Formula	Symmetry	Case	Functional	Remark	Result
MnFeCo3Ni3	C2/m	on the lattice of MnFePd3Ni3	SevenNet-0 (machine-learned potential)	-	Hill-averaged shear modulus G_H 26.34 GPa; Hill-averaged Young's modulus 72.60 GPa; Hill-averaged Poisson ratio 0.378; speed of sound (longitudinal, polycrystalline) 4.265 km/s; transverse wave speed c_T in a polycrystalline solid 1.887 km/s; Debye temperature derived from elastic moduli 269.6 K
Ag7AuSn2Sb2	Fmm2	-	PET-MAD-S 1.6 (machine-learned potential)	-	Hill-averaged shear modulus G_H 13.38 GPa; Hill-averaged Young's modulus 37.90 GPa; highest Γ-point phonon frequency of the simulation cell 145.2 cm^-1; ΔH_mix relative to Ag4SnSb (P4mm) and Au4SnSb (P4mm) 1.496 meV atom⁻¹; Hill-averaged Poisson ratio 0.416; speed of sound (longitudinal, polycrystalline) 3.126 km/s
Nb-Ru-Sn compound Nb6RuSn	Pm-3	-	PET-MAD-S 1.6 (machine-learned potential)	-	Hill-averaged shear modulus G_H 51.81 GPa; Hill-averaged Young's modulus 139.2 GPa; elastic tensor component C11 243.6 GPa; elastic tensor component C12 101.2 GPa; elastic tensor component C44 41.77 GPa; Hill-averaged Poisson ratio 0.344
ordered Sr0.25Ca0.75Ni	P3m1	-	PET-OMat-S (machine-learned potential)	-	Hill-averaged shear modulus G_H 16.68 GPa; Hill-averaged Young's modulus 42.48 GPa; elastic tensor component C11 81.63 GPa; elastic tensor component C12 28.05 GPa; elastic tensor component C13 8.01 GPa; elastic tensor component C33 47.37 GPa
Fr2Se3	Cmc21	-	PET-MAD-S 1.6 (machine-learned potential)	-	Hill-averaged shear modulus G_H 4.78 GPa; Hill-averaged Young's modulus 12.26 GPa; Hill-averaged Poisson ratio 0.283; speed of sound (longitudinal, polycrystalline) 1.690 km/s; transverse wave speed c_T in a polycrystalline solid 0.930 km/s; Debye temperature derived from elastic moduli 89.46 K
Al5As4Sb	Imm2	-	PET-OMAD-S (machine-learned potential)	-	Hill-averaged shear modulus G_H 34.33 GPa; Hill-averaged Young's modulus 87.14 GPa; Hill-averaged Poisson ratio 0.269; estimated Vickers hardness (empirical correlation) 5.184 GPa; speed of sound (longitudinal, polycrystalline) 5.316 km/s; transverse wave speed c_T in a polycrystalline solid 2.988 km/s
CdPb4S3Se2	I4/mmm	-	MACE-MPA-0 (machine-learned potential)	-	Hill-averaged shear modulus G_H 19.25 GPa; Hill-averaged Young's modulus 48.63 GPa; elastic tensor component C11 63.15 GPa; elastic tensor component C12 33.24 GPa; elastic tensor component C13 9.29 GPa; elastic tensor component C33 78.59 GPa
Al5P2As2Sb	I-4m2	-	r²SCAN	-	Hill-averaged shear modulus G_H 44.17 GPa; Hill-averaged Young's modulus 111.2 GPa; elastic tensor component C11 145.4 GPa; elastic tensor component C12 29.65 GPa; elastic tensor component C13 56.46 GPa
Ru-Fe-Al compound Ru2FeAl	Fm-3m	-	MACE-MPA-0 (machine-learned potential)	not the ground state	Hill-averaged shear modulus G_H 114.8 GPa; Hill-averaged Young's modulus 295.6 GPa; elastic tensor component C11 360.6 GPa; elastic tensor component C12 166.5 GPa; elastic tensor component C44 128.5 GPa; Hill-averaged Poisson ratio 0.287
AgMg2GaS4 (silver magnesium gallium sulfide)	I-42m	-	GGA-PBEsol	-	Hill-averaged shear modulus G_H 19.55 GPa; Hill-averaged Young's modulus 53.21 GPa; elastic tensor component C11 81.13 GPa; elastic tensor component C12 58.16 GPa; elastic tensor component C13 55.52 GPa; elastic tensor component C33 74.92 GPa
ZrSc3N4 (zirconium scandium nitride)	Pm-3m	-	PET-MAD-S 1.6 (machine-learned potential)	-	Hill-averaged shear modulus G_H 173.8 GPa; Hill-averaged Young's modulus 409.2 GPa; elastic tensor component C11 455.3 GPa; elastic tensor component C12 89.03 GPa; elastic tensor component C44 167.9 GPa; Hill-averaged Poisson ratio 0.177
YbAu2	Fd-3m	-	PET-OMat-S (machine-learned potential)	-	Hill-averaged shear modulus G_H 15.94 GPa; Hill-averaged Young's modulus 45.60 GPa; elastic tensor component C11 125.1 GPa; elastic tensor component C12 102.2 GPa; elastic tensor component C44 19.90 GPa; Hill-averaged Poisson ratio 0.431
ordered Mg0.5Cd0.25Zn0.25S	P3m1	-	MACE-MPA-0 (machine-learned potential)	-	Hill-averaged shear modulus G_H 19.86 GPa; Hill-averaged Young's modulus 53.30 GPa; elastic tensor component C11 84.18 GPa; elastic tensor component C12 45.92 GPa; elastic tensor component C13 37.04 GPa; elastic tensor component C33 96.81 GPa
BaCuSb (barium copper antimonide)	P63/mmc	-	PET-OMat-S (machine-learned potential)	-	Hill-averaged shear modulus G_H 29.40 GPa; Hill-averaged Young's modulus 72.57 GPa; elastic tensor component C11 93.58 GPa; elastic tensor component C12 27.63 GPa; elastic tensor component C13 23.82 GPa; elastic tensor component C33 74.57 GPa
LiSiNO	Pmmn	-	MACE-MPA-0+D3(BJ) (machine-learned potential)	-	Hill-averaged shear modulus G_H 155.9 GPa; Hill-averaged Young's modulus 361.1 GPa; Hill-averaged Poisson ratio 0.158; speed of sound (longitudinal, polycrystalline) 10.44 km/s; transverse wave speed c_T in a polycrystalline solid 6.654 km/s; Debye temperature derived from elastic moduli 1104 K
Ti-Ta-Mn compound TiTa4Mn5	P4/mmm	-	PET-OMat-S (machine-learned potential)	-	Hill-averaged shear modulus G_H 95.55 GPa; Hill-averaged Young's modulus 249.5 GPa; elastic tensor component C11 402.7 GPa; elastic tensor component C12 121.9 GPa; elastic tensor component C13 119.0 GPa; elastic tensor component C33 401.5 GPa
Mg2BeZnS4 (magnesium beryllium zinc sulfide)	R3m	-	PET-OMat-S (machine-learned potential)	-	Hill-averaged shear modulus G_H 24.87 GPa; Hill-averaged Young's modulus 66.01 GPa; elastic tensor component C11 99.40 GPa; elastic tensor component C12 44.76 GPa; elastic tensor component C13 39.13 GPa; elastic tensor component C33 131.1 GPa
V-Ir compound V7Ir	I4/mmm	-	PET-OMat-S (machine-learned potential)	-	Hill-averaged shear modulus G_H 66.38 GPa; Hill-averaged Young's modulus 179.6 GPa; elastic tensor component C11 285.7 GPa; elastic tensor component C12 186.0 GPa; elastic tensor component C13 139.6 GPa; elastic tensor component C33 328.7 GPa
In6NPAs4	Pm	-	MACE-MPA-0 (machine-learned potential)	-	Hill-averaged shear modulus G_H 23.48 GPa; Hill-averaged Young's modulus 62.38 GPa; Hill-averaged Poisson ratio 0.328; estimated Vickers hardness (empirical correlation) 3.546 GPa; speed of sound (longitudinal, polycrystalline) 4.114 km/s; transverse wave speed c_T in a polycrystalline solid 2.080 km/s
Al4PtNiIr4Mn2Hf4	I-42m	-	SevenNet-0 (machine-learned potential)	-	Hill-averaged shear modulus G_H 12.10 GPa; Hill-averaged Young's modulus 35.41 GPa; highest Γ-point phonon frequency of the simulation cell 277.6 cm^-1; ΔH_mix relative to Hf2MnIr2NiAl2 (P-4m2) and Hf2MnIr2PtAl2 (P-4m2) 1.089 meV atom⁻¹; Hill-averaged Poisson ratio 0.464; speed of sound (longitudinal, polycrystalline) 3.687 km/s
Rb8AgAuBr6 (rubidium silver gold bromide)	Immm	-	PET-OMAD-S (machine-learned potential)	-	Hill-averaged shear modulus G_H 6.78 GPa; Hill-averaged Young's modulus 17.23 GPa; Hill-averaged Poisson ratio 0.270; speed of sound (longitudinal, polycrystalline) 2.401 km/s; transverse wave speed c_T in a polycrystalline solid 1.348 km/s; Debye temperature derived from elastic moduli 129.7 K
C6H11NS5	P1	-	rVV10	-	Hill-averaged shear modulus G_H 5.54 GPa; Hill-averaged Young's modulus 14.56 GPa; Hill-averaged Poisson ratio 0.315
NaBeAs	P4/nmm	-	PET-OMat-S+D3(BJ) (machine-learned potential)	-	Hill-averaged shear modulus G_H 34.58 GPa; Hill-averaged Young's modulus 84.64 GPa; elastic tensor component C11 121.2 GPa; elastic tensor component C12 19.46 GPa; elastic tensor component C13 26.67 GPa; elastic tensor component C33 78.43 GPa
La2AgZn3	Cm	-	SevenNet-l3i5 (machine-learned potential)	-	Hill-averaged shear modulus G_H 14.22 GPa; Hill-averaged Young's modulus 38.93 GPa; Hill-averaged Poisson ratio 0.369; speed of sound (longitudinal, polycrystalline) 3.154 km/s; transverse wave speed c_T in a polycrystalline solid 1.438 km/s; Debye temperature derived from elastic moduli 168.7 K